Simulation summary

crystal	space group	functional	result
Cs2BaSnBr5Cl	Amm2	MACE-MPA-0 (machine-learned potential)	unit cell volume (20 atoms) 910.8 Å³
AuCd	P4/mmm	DFT (PBEsol)	unit cell volume 36.52 Å³; number of formula units Z 1
Na2CaCdSb2	Pmc21	r2SCAN+rVV10	unit cell volume 329.9 Å³; number of formula units Z 2; volume per atom 27.49 Å³
elpasolite K2LiAlH6	-	r2SCAN meta-GGA	unit cell volume (40 atoms) 470.8 Å³; volume per atom 11.77 Å³
ordered PtCo2Al0.5Ga2.5	I4/mmm	optPBE-vdW	unit cell volume (24 atoms) 314.8 Å³
YGa3	Pm-3m	r2SCAN meta-GGA	unit cell volume 76.59 Å³; number of atoms in the cell 4
YMnSi	P4/nmm	r2SCAN+D3(BJ)	unit cell volume 109.4 Å³; number of atoms in the cell 6; volume per atom 18.23 Å³
ordered Zn0.5Cd0.5S0.25Se0.25Te0.5	Pmm2	PET-OMat-S (machine-learned potential)	unit cell volume (8 atoms) 229.4 Å³